Simulation summary

crystal & symmetry & functional & remark & result \\
\hline
Pb2BiNbO6 & P4/mmm & MACE-MPA-0 (machine-learned potential) & - & cell volume V (10 atoms) 156.7 Å³; volume per atom 15.67 Å³ \\
Pb2HfNbO6 & P4/mmm, tetragonal & PBE & - & cell volume 139.8 Å³; number of atoms in the cell 10; volume per atom 13.98 Å³ \\
tetragonal FrLiHgSe$_{2}$ & I-4m2, #119 & PBEsol & - & conventional cell volume 281.4 Å³; number of formula units Z 2 \\
Cd3ZnSe4 & P3m1 & WC & - & conventional cell volume 218.6 Å³; number of formula units Z 1 \\
tetragonal BaO$_{2}$ & I4/mmm, #139 & r2SCAN & doubtful & cell volume V (6 atoms) 99.57 Å³ \\
monoclinic NaHgIF$_{2}$ & P2$_{1}$/m, #11 & r2SCAN+rVV10 & - & unit cell volume 210.4 Å³; number of formula units Z 2; volume per atom 21.04 Å³ \\
trigonal Na$_{4}$Ag$_{4}$GaAl$_{7}$O$_{16}$ & P3m1, #156 & HSE06 & - & unit cell volume 330.2 Å³; number of formula units Z 1 \\
orthorhombic Ta$_{5}$WRu$_{6}$ & Immm, #71 & SevenNet-l3i5 (machine-learned potential) & - & cell volume (Z = 2) 386.0 Å³; volume per atom 16.09 Å³ \\
trigonal La$_{3}$Bi$_{2}$Te & P-3m1, #164 & r2SCAN+rVV10 & - & unit cell volume 213.0 Å³; number of atoms in the cell 6 \\
hexagonal RbAlPH & P6$_{3}$mc, #186 & PET-OMAD-S+D3(BJ) (machine-learned potential) & - & unit-cell volume 163.1 Å³; number of atoms in the cell 8 \\
tetragonal Cd$_{7}$Ge & P4/mmm, #123 & PET-OMat-S (machine-learned potential) & - & conventional cell volume (8 atoms) 181.0 Å³; volume per atom 22.63 Å³ \\
tetragonal CaRh$_{2}$GaSn & P4/nmm, #129 & r2SCAN & - & unit-cell volume (Z = 2) 197.2 Å³ \\
Sc3Mg5 & Im-3m & r2SCAN & - & unit cell volume (Z = 2) 369.4 Å³; volume per atom 23.09 Å³ \\
tetragonal Na$_{3}$VO$_{4}$ & I-42m, #121 & PBEsol & - & volume of the conventional unit cell 236.7 Å³; number of atoms in the cell 16 \\
KNaPrTaO5 & P4/nmm & r2SCAN+rVV10 & - & unit cell volume (Z = 2) 271.3 Å³; volume per atom 15.07 Å³ \\
Cu2HgGeTeSe3 & Cm & r2SCAN+rVV10 & - & cell volume 386.9 Å³; number of formula units Z 2 \\
monoclinic C$_{16}$H$_{18}$ClNO$_{2}$ & P2$_{1}$, #4 & r2SCAN+rVV10 & - & unit cell volume 702.2 Å³; number of atoms in the cell 76 \\
trigonal Rb$_{3}$Ba$_{2}$La$_{3}$Pt$_{4}$Zn$_{4}$C$_{12}$ & P-3m1, #164 & r2SCAN+rVV10 & - & unit cell volume 590.8 Å³; number of formula units Z 1 \\
rhombohedral Nb$_{2}$O$_{3}$ & R-3, #148 & SevenNet-l3i5+D3(BJ) (machine-learned potential) & - & volume of the unit cell (hexagonal axes) 832.5 Å³; number of formula units Z 12; volume per atom 13.88 Å³ \\
monoclinic Na$_{3}$Mn$_{2}$ZrSe$_{6}$ & C2/m, #12 & r2SCAN & - & unit-cell volume (24 atoms) 539.5 Å³ \\
orthorhombic LiFeCl$_{4}$ & Cmmm, #65 & PBEsol & doubtful: it relaxed to a cell whose proportions differ from the given one's by over 8% & unit cell volume 244.2 Å³; number of atoms in the cell 12 \\
tetragonal HfTaTi$_{2}$O$_{8}$ & P-4m2, #115 & PBE & - & cell volume V (Z = 1) 127.3 Å³ \\
rhombohedral Ti$_{3}$Mo$_{3}$AgCu & R3, #146 & PBEsol & - & unit cell volume (hexagonal axes, Z = 3) 363.5 Å³ \\
cubic Li$_{8}$SO$_{3}$ & Pm-3m, #221 & PET-MAD-S 1.6 (machine-learned potential) & - & conventional cell volume 116.4 Å³; number of atoms in the cell 12; volume per atom 9.697 Å³ \\
tetragonal LaPdBi$_{2}$ & P4/nmm, #129 & r2SCAN+rVV10 & - & cell volume V 216.6 Å³; number of atoms in the cell 8; volume per atom 27.08 Å³ \\
tetragonal Sr$_{2}$ZrTiO$_{6}$ & P4/mmm, #123 & rigid-ion Morse (force field) & - & unit cell volume 133.2 Å³; number of formula units Z 1 \\
ScAgGa & P-6m2 & rSCAN & - & cell volume V 55.24 Å³; number of formula units Z 1 \\
γ-MnO(OH) & P2$_{1}$/c, #14 & r2SCAN+U+rVV10 & - & unit cell volume 134.6 Å³; number of formula units Z 4 \\
Sc3CuZn3Si2 & P-62m & PBEsol & - & volume of the conventional unit cell (9 atoms) 142.1 Å³; volume per atom 15.79 Å³ \\
cubic TaNbMoCr & F-43m, #216 & r2SCAN & - & unit cell volume (16 atoms) 254.2 Å³ \\
BiAuS2 & P1 & r2SCAN+rVV10 & - & cell volume 207.2 Å³; number of atoms in the cell 8 \\
tetragonal MgMnPt$_{4}$ & I4/mcm, #140 & PBE & - & unit cell volume 388.6 Å³; number of formula units Z 4 \\